DFT results

2H-molybdenum sulfide selenide (space group P63mc), F replacing Se, in the growth that favours it most
functional: r2SCAN+rVV10 with HSE06 band edges
formation energy with Fermi level at valence band top (charge +1): 0.83 eV
formation energy with Fermi level at valence band top (charge 0): 1.37 eV
formation energy with Fermi level at valence band top (charge -1): 2.69 eV

burpalite (ZrCaNa2Si2O7F2), H at an interstitial site, in the growth that favours it most
functional: r2SCAN with HSE06 band edges
formation energy with Fermi level at valence band top (charge +1): -2.53 eV
formation energy with Fermi level at valence band top (charge -1): 6.49 eV

Ba2Sr3As4 (barium strontium arsenide) (space group P21/c), vacant Ba site, in the growth that favours it most
functional: r2SCAN+rVV10 with HSE06 band edges
remark: further charges may be stable
formation energy with Fermi level at valence band top (charge -2): 2.95 eV

K3B6O10Br (space group R3m), Br on O's site, site 9b at 0.22 0.78 0.49, in the growth that favours it most
functional: r2SCAN with HSE06 band edges
formation energy with Fermi level at valence band top (charge +1): -0.01 eV
formation energy with Fermi level at valence band top (charge 0): 4.83 eV
formation energy with Fermi level at valence band top (charge -1): 8.29 eV

CuAu-I ordered InGaAs2 (space group P-4m2), In vacancy, in the growth that favours it most
functional: r2SCAN+rVV10 with HSE06 band edges
formation energy with Fermi level at valence band top (charge -1): 3.10 eV
formation energy with Fermi level at valence band top (charge -2): 3.37 eV
formation energy with Fermi level at valence band top (charge -3): 4.12 eV

ε-bismuth(III) oxide, C replacing O, site 8e at 0.13 0.06 0.83, in the growth that favours it most
functional: r2SCAN with HSE06 band edges
remark: further charges may be stable
formation energy with Fermi level at valence band top (charge -2): 9.65 eV

Al2CS (space group I-42d), vacant Al site, in the growth that favours it most
functional: r2SCAN with HSE06 band edges
remark: further charges may be stable
formation energy with Fermi level at valence band top (charge +3): 2.40 eV
formation energy with Fermi level at valence band top (charge +2): 2.82 eV
formation energy with Fermi level at valence band top (charge +1): 3.83 eV
formation energy with Fermi level at valence band top (charge 0): 5.91 eV
formation energy with Fermi level at valence band top (charge -1): 6.22 eV
formation energy with Fermi level at valence band top (charge -2): 8.93 eV

CuAuSe4 (copper gold selenide) (space group P21/m), Sb replacing Se, site 4f at 0.1 0.5 0.31, in the growth that favours it most
functional: r2SCAN with HSE06 band edges
formation energy with Fermi level at valence band top (charge 0): 1.52 eV
formation energy with Fermi level at valence band top (charge -1): 1.59 eV

intermetallic SrMg2Bi2 (space group P-3m1), Al replacing Mg, in the growth that favours it most
functional: r2SCAN+rVV10 with HSE06 band edges
formation energy with Fermi level at valence band top (charge +1): -0.15 eV
formation energy with Fermi level at valence band top (charge 0): 0.82 eV

monoclinic perovskite bismuth scandate, antisite Sc on the Bi sublattice, in the growth that favours it most
functional: r2SCAN with HSE06 band edges
remark: further charges may be stable
formation energy with Fermi level at valence band top (charge 0): 1.25 eV
formation energy with Fermi level at valence band top (charge -1): 4.95 eV
formation energy with Fermi level at valence band top (charge -2): 8.31 eV

K2AuP (potassium gold phosphide) (space group Cmcm), vacant Au site, in the growth that favours it most
functional: r2SCAN+rVV10 with HSE06 band edges
formation energy with Fermi level at valence band top (charge -1): 1.54 eV

SiSe2 (silicon diselenide) (space group P21/c), O replacing Se, site 4e at 0.49 0.19 0.73, in the growth that favours it most
functional: r2SCAN+rVV10 with HSE06 band edges
formation energy with Fermi level at valence band top (charge 0): 0.74 eV
formation energy with Fermi level at valence band top (charge -2): 7.94 eV

YBaKSi2O7 (space group P21/c), Mg replacing Y, in the growth that favours it most
functional: r2SCAN with HSE06 band edges
remark: further charges may be stable
formation energy with Fermi level at valence band top (charge +1): 2.08 eV
formation energy with Fermi level at valence band top (charge 0): 1.48 eV
formation energy with Fermi level at valence band top (charge -1): 3.27 eV

Zn4V2O9 (space group P21), V on Zn's site, site 2a at 0.28 0.7 0.39, in the growth that favours it most
functional: r2SCAN with HSE06 band edges
formation energy with Fermi level at valence band top (charge +3): -6.13 eV
formation energy with Fermi level at valence band top (charge +2): -4.25 eV
formation energy with Fermi level at valence band top (charge +1): -1.95 eV
formation energy with Fermi level at valence band top (charge 0): 1.14 eV

IrSb2 (iridium antimonide) (space group P21/c), O replacing Sb, site 4e at 0.16 0.64 0.32, in the growth that favours it most
functional: r2SCAN with HSE06 band edges
formation energy with Fermi level at valence band top (charge +1): 2.59 eV
formation energy with Fermi level at valence band top (charge 0): 3.06 eV
formation energy with Fermi level at valence band top (charge -1): 3.20 eV

In2GeS4 (space group Pnma), Ga on Ge's site, in the growth that favours it most
functional: r2SCAN with HSE06 band edges
formation energy with Fermi level at valence band top (charge +1): 0.49 eV
formation energy with Fermi level at valence band top (charge -1): 2.03 eV

Cu2BeSiTe4 (space group I-42m), Al on Be's site, in the growth that favours it most
functional: r2SCAN+rVV10 with HSE06 band edges
remark: further charges may be stable
formation energy with Fermi level at valence band top (charge +1): 0.19 eV

AgZnInTe3 (silver zinc indium telluride) (space group Cm), F replacing Te, site 2a at 0.49 0 0.25, in the growth that favours it most
functional: r2SCAN+rVV10 with HSE06 band edges
formation energy with Fermi level at valence band top (charge +1): 1.18 eV
formation energy with Fermi level at valence band top (charge 0): 1.93 eV
formation energy with Fermi level at valence band top (charge -1): 2.22 eV

Hf3N4 (hafnium(IV) nitride) (space group C2/m), native N interstitial, in the growth that favours it most
functional: r2SCAN with HSE06 band edges
remark: further charges may be stable
formation energy with Fermi level at valence band top (charge +1): 2.54 eV
formation energy with Fermi level at valence band top (charge 0): 3.46 eV
formation energy with Fermi level at valence band top (charge -1): 5.29 eV
formation energy with Fermi level at valence band top (charge -2): 7.58 eV

Bi2CuSbO6 (space group P21/c), Sb on Bi's site, in the growth that favours it most
functional: r2SCAN with HSE06 band edges
formation energy with Fermi level at valence band top (charge +1): 0.64 eV
formation energy with Fermi level at valence band top (charge 0): 1.39 eV
formation energy with Fermi level at valence band top (charge -1): 4.03 eV
formation energy with Fermi level at valence band top (charge -2): 5.55 eV

ordered CuIn0.5Al0.5S2 (space group I-42m), Si replacing Al, in the growth that favours it most
functional: r2SCAN with HSE06 band edges
remark: further charges may be stable
formation energy with Fermi level at valence band top (charge +1): -0.56 eV

ordered ZnSiSb0.5As1.5 (space group C2), Al replacing Si, in the growth that favours it most
functional: r2SCAN with HSE06 band edges
formation energy with Fermi level at valence band top (charge 0): 0.60 eV
formation energy with Fermi level at valence band top (charge -1): 0.62 eV

ZnS (zinc sulphide) (space group P3m1), Cu replacing Zn, site 1b at 1/3 2/3 0.75, in the growth that favours it most
functional: r2SCAN with HSE06 band edges
remark: further charges may be stable
formation energy with Fermi level at valence band top (charge 0): 0.55 eV
formation energy with Fermi level at valence band top (charge -1): 1.75 eV

chalcopyrite CuInS2 (space group I-42d), In vacancy, in the growth that favours it most
functional: r2SCAN with HSE06 band edges
formation energy with Fermi level at valence band top (charge -3): 4.51 eV